{"formula": "Y6PbGe3Si4", "sg": "P1", "xc": "r2SCAN", "unit-cell volume [Å³]": 310.3, "number of formula units Z": 1}
{"formula": "RuCo3Si8 (ruthenium cobalt silicide)", "sg": "R-3m", "xc": "PBE", "unit-cell volume (hexagonal axes, 36 atoms) [Å³]": 482.1}
{"formula": "Sn3S2Se", "sg": "C2/c", "xc": "LDA", "unit-cell volume (24 atoms) [Å³]": 587.1, "volume per atom [Å³]": 24.46}
{"formula": "Sc2TiIr5B2 (scandium titanium iridium boride)", "sg": "P4/mbm", "xc": "r2SCAN", "unit-cell volume [Å³]": 272.2, "number of atoms in the cell": 20, "volume per atom [Å³]": 13.61}
{"formula": "Cs2Nd2(SeO3)(TeO3)I4", "sg": "Pm", "xc": "HSE06", "unit-cell volume [Å³]": 518.2, "number of atoms in the cell": 16}
{"formula": "TlAc(BO3)2", "sg": "C2/c", "xc": "r2SCAN", "unit-cell volume (40 atoms) [Å³]": 523.2}
{"formula": "BaPd2SbBi", "sg": "Pmm2", "xc": "SevenNet-0 (machine-learned potential)", "unit-cell volume (Z = 2) [Å³]": 262.4}
{"formula": "Ba3SrRhO6 (barium strontium rhodium oxide)", "sg": "R-3c", "xc": "r2SCAN", "unit-cell volume (hexagonal axes, 66 atoms) [Å³]": 1102}
{"formula": "KMn2AsSe", "sg": "I4mm", "xc": "r2SCAN+rVV10", "unit-cell volume [Å³]": 235.7, "number of atoms in the cell": 10, "volume per atom [Å³]": 23.57}
{"formula": "Li4RhO4 (lithium rhodium oxide)", "sg": "I4/m", "xc": "r2SCAN", "unit-cell volume [Å³]": 186.4, "number of formula units Z": 2, "volume per atom [Å³]": 10.35}
{"formula": "Ac3Si6N11", "sg": "P-42_1m", "xc": "r2SCAN", "unit-cell volume [Å³]": 525.2, "number of atoms in the cell": 40}
{"formula": "NbSnSSe3", "sg": "P3m1", "xc": "rVV10", "unit-cell volume [Å³]": 142.0, "number of formula units Z": 1, "volume per atom [Å³]": 23.67}
{"formula": "intermetallic La2Rh3PtIn2", "sg": "P3m1", "xc": "r2SCAN", "unit-cell volume [Å³]": 169.7, "number of formula units Z": 1}
{"formula": "Ni12Pt12Si22BAs", "sg": "P1", "xc": "r2SCAN", "unit-cell volume [Å³]": 646.6, "number of atoms in the cell": 48}
{"formula": "intermetallic MoIr5", "sg": "Cmmm", "xc": "r2SCAN", "unit-cell volume [Å³]": 172.4, "number of atoms in the cell": 12}
{"formula": "Tl3LaSm2S6", "sg": "C2/m", "xc": "r2SCAN+rVV10", "unit-cell volume (24 atoms) [Å³]": 660.0, "volume per atom [Å³]": 27.50}
{"formula": "L12 NiPt3", "sg": "Pm-3m", "xc": "PET-OMat-S (machine-learned potential)", "unit-cell volume [Å³]": 58.08, "number of atoms in the cell": 4}
{"formula": "α-Fe2O3", "sg": "R-3c", "xc": "rigid-ion Morse (force field)", "unit-cell volume (hexagonal axes, Z = 6) [Å³]": 285.1}
{"formula": "intermetallic LaSn", "sg": "P2_1/m", "xc": "HSE06", "unit-cell volume [Å³]": 127.8, "number of formula units Z": 2}
{"formula": "Hg3AsS4Cl", "sg": "P6_3mc", "xc": "r2SCAN+rVV10", "unit-cell volume (18 atoms) [Å³]": 433.8}
{"formula": "KAg2SbS4", "sg": "I-42m", "xc": "PBE0", "unit-cell volume (Z = 2) [Å³]": 417.4, "volume per atom [Å³]": 26.09}
{"formula": "NaTl4In3Br8 (sodium thallium indium bromide)", "sg": "R-3m", "xc": "r2SCAN+rVV10", "unit-cell volume (hexagonal axes, Z = 3) [Å³]": 1657}
{"formula": "Pb2ZrHfO6 (lead zirconium hafnium oxide)", "sg": "Fm-3m", "xc": "r2SCAN", "unit-cell volume [Å³]": 570.0, "number of formula units Z": 4, "volume per atom [Å³]": 14.25}
{"formula": "CdZn3SiO6", "sg": "R3m", "xc": "r2SCAN+D3(BJ)", "unit-cell volume (hexagonal axes, 33 atoms) [Å³]": 369.4, "volume per atom [Å³]": 11.19}